Computed values

ScIr2 (space group P63/mmc, #194); r2SCAN meta-GGA; Sc-site Vzz -0.07 ×10²¹ V/m²; η of the EFG at Sc 0.00; absolute value of eQV_zz/h at the scandium nucleus 0.372 MHz; highest-frequency Sc NQR line 0.080 MHz
3R-TaSe2; r2SCAN+rVV10; energy above the convex hull 0.0 meV/atom; calculated density 8.40 g/cm³; spin-orbit-corrected formation energy per atom -0.941 eV per atom [expt.: density 8.6 g/cm³ (3R)]
Zr3Bi2P2 (space group R-3m, #166); r2SCAN+D4; atomic volume 24 Å³/atom
C8H22Al2F2N2O8P2 (space group P-1, #2); r2SCAN+rVV10; average on-site force constant of F 163 N/m